Calculated properties

DFT (r2SCAN) gives ordered ZnSe0.5S0.5 [P3m1] a Fröhlich polaron binding energy Ep (hole) of 35 meV and a Fröhlich binding energy for electrons of 17 meV.